crystal & space group & functional & result \\
\hline
ZnZrNb2O8 & C2/c & HSEsol & unit cell volume 522.2 Å³; number of atoms in the cell 48 \\
Ga$_2$NiPd & P4/mmm, No. 123 & DFT-r2SCAN & unit cell volume (Z = 1) 52.79 Å³ \\
TiTeSe & P3m1 & rev-vdW-DF2 & unit cell volume (Z = 1) 72.45 Å³ \\
La$_2$Au$_2$O$_6$H & P1, No. 1 & DFT-r2SCAN & unit cell volume 319.9 Å³; number of atoms in the cell 22 \\
Zr6Al2GaN3 & C2/m & PET-OMat-S (machine-learned potential) & unit cell volume (24 atoms) 395.8 Å³; volume per atom 16.49 Å³ \\
HfSc$_4$N$_4$ & C2/m, No. 12 & DFT-r2SCAN & unit cell volume (Z = 2) 230.9 Å³; volume per atom 12.83 Å³ \\
Al$_2$Ni$_2$Ru$_3$Ti$_3$ & Amm2, No. 38 & r2SCAN+rVV10 & unit cell volume (Z = 2) 267.9 Å³ \\
AgAu$_6$ & P4/mmm, No. 123 & DFT-r2SCAN & unit cell volume 131.7 Å³; number of formula units Z 1; volume per atom 18.81 Å³ \\
Au$_2$CsBr$_3$ & Cmcm, No. 63 & PET-OMAD-S (machine-learned potential) & unit cell volume (24 atoms) 767.1 Å³; volume per atom 31.96 Å³ \\
BaNa$_2$SiSe$_4$ & I$\bar{4}$2m, No. 121 & PET-OMAD-S+D3(BJ) (machine-learned potential) & unit cell volume 416.5 Å³; number of formula units Z 2 \\
RbLaSTe & R3m & DFT-PBEsol & unit cell volume (hexagonal axes, 12 atoms) 411.0 Å³ \\
ZrLi$_2$Cs$_2$Se$_4$ & C222, No. 21 & DFT-r2SCAN & unit cell volume (Z = 2) 582.0 Å³; volume per atom 32.34 Å³ \\